Q: What does r²SCAN give for Cu2Al2Si3P7 (space group Imm2)?
A: The unit-cell volume (28 atoms) is 518.0 Å³ and the volume per atom is 18.50 Å³.

Task: estimate the r²SCAN result for cesium germanium bromide (CsGeBr3) (space group Cmc21).
Answer: unit-cell volume (Z = 4) 773.0 Å³

Q: What does SevenNet-l3i5 (machine-learned potential) give for Cs2AgBr (space group P4/mmm)?
A: The unit-cell volume is 176.1 Å³, the number of atoms in the cell is 4 and the volume per atom is 44.02 Å³.

Q: What does PET-OMAD-S (machine-learned potential) give for fluorite-type PtAl2 (space group Fm-3m)?
A: The unit-cell volume (12 atoms) is 204.9 Å³.